Calculated properties

monoclinic In6PSb4As [C2] by DFT (PBEsol) -> volume of the unit cell 762.5 Å³, number of formula units Z 2
Mg2Ge2C2SeS [Fmm2] by PET-MAD-S 1.6 (machine-learned potential) -> unit cell volume (32 atoms) 558.0 Å³
tetragonal CaTl2Bi [P4/mmm] by r2SCAN+rVV10 -> cell volume (4 atoms) 117.1 Å³
monoclinic Cd3In2SnO8 [Cm] by DFT (PBE) -> volume of the unit cell 422.2 Å³, number of formula units Z 2
GeS2 [I-42d] by hybrid DFT (HSE06) -> conventional cell volume 296.2 Å³, number of atoms in the cell 12, volume per atom 24.68 Å³
tetragonal perovskite lead(II) titanate by r2SCANh -> conventional cell volume (5 atoms) 65.17 Å³
CuAlTe2 [P-4m2] by DFT (r2SCAN) -> cell volume 109.5 Å³, number of formula units Z 1
SrAg2Au3 [Cmmm] by PET-OMAD-S (machine-learned potential) -> volume of the conventional unit cell (Z = 2) 247.9 Å³
gamma-germanium(II) telluride by MACE-MPA-0 (machine-learned potential) (remark: doubtful) -> volume of the conventional unit cell 219.6 Å³, number of formula units Z 4
cubic ScSeCl [F-43m] by SevenNet-0+D3(BJ) (machine-learned potential) -> unit cell volume (Z = 4) 261.9 Å³
Pb3SrO4 [Pm-3m] by TM -> volume of the unit cell 139.8 Å³, number of formula units Z 1
cubic Zr4BN3 [Pm-3m] by OFR2 -> conventional cell volume 99.77 Å³, number of atoms in the cell 8
Ba4AgAuO4F2 [C2/m] by DFT (PBEsol) -> cell volume V (24 atoms) 527.2 Å³
hexagonal LaPt4Cu [P-6m2] by DFT (r2SCAN) -> unit cell volume 108.7 Å³, number of formula units Z 1, volume per atom 18.11 Å³
tetragonal Sr2PbSnO6 [P4/mmm] by SevenNet-0 (machine-learned potential) -> unit cell volume (Z = 1) 148.2 Å³
tetragonal MoNi9Ge2 [P4/mmm] by DFT (r2SCAN) -> volume of the unit cell 134.9 Å³, number of atoms in the cell 12
K3ScCl6 [R-3] by hybrid DFT (HSE06) -> unit cell volume (hexagonal axes, Z = 3) 935.5 Å³, volume per atom 31.18 Å³
tetragonal TiCu3S4 [I-42m] by vdW-DF3-opt2 -> cell volume 292.5 Å³, number of formula units Z 2
Sr13Mn8O30 [P-1] by r2SCAN+U -> unit cell volume 688.0 Å³, number of atoms in the cell 51, volume per atom 13.49 Å³
trigonal TaW2Mo3N6 [P3m1] by PET-OMAD-S (machine-learned potential) -> unit cell volume (Z = 1) 141.3 Å³
CoPdNi2 [P4/mmm] by PET-OMat-S (machine-learned potential) -> unit cell volume (4 atoms) 48.17 Å³
monoclinic Nd4TeSe5 [P2_1/m] by r2SCAN+rVV10 -> cell volume V 548.4 Å³, number of formula units Z 2
monoclinic Rb3NpO4 [P2/c] by r2SCAN+U -> volume of the conventional unit cell (16 atoms) 321.0 Å³, volume per atom 20.06 Å³
orthorhombic Mn4BeB3 [Imm2] by DFT (r2SCAN) -> volume of the unit cell (16 atoms) 140.5 Å³